Computed values

| crystal | symmetry | functional | average ħω_LO [meV] |
|---|---|---|---|
| SiAsSe | Pnna | r²SCAN+rVV10 and r²SCAN | 24 |
| ordered Hg0.25Cd0.75S | Pmn21 | r²SCAN+rVV10 and r²SCAN | 31 |
| Cu2CaSiSe4 | I-42m | r2SCAN meta-GGA | 27 |
| zinc-blende GaP | F-43m | r2SCAN meta-GGA | 49 |
| HgNa2O2 | I4/mmm | r2SCAN meta-GGA | 45 |
| GaInSr2S5 | Cmc21 | r2SCAN meta-GGA | 29 |
| Ba4SbPO | I4mm | r²SCAN+rVV10 and r²SCAN | 22 |
| Ba5Bi2O2 | P4/mmm | r²SCAN+rVV10 and r²SCAN | 22 |
| TiNdLiO4 | P4/nmm | r2SCAN meta-GGA | 77 |
| Sc4N2S3 | C2/m | r2SCAN meta-GGA | 59 |
| Ag2MgSiSe3S | Cm | r2SCAN meta-GGA | 33 |
| AgYTeS | R-3m | r²SCAN+rVV10 and r²SCAN | 25 |